## Fe2AsI in R3m
HSE06 results
remark: another spin order may be lower
net moment per formula unit: 6.01 μB

## Eu3STe2 in P-3m1
WC results
remark: another spin order may be lower
total magnetic moment: 20.96 μB per formula unit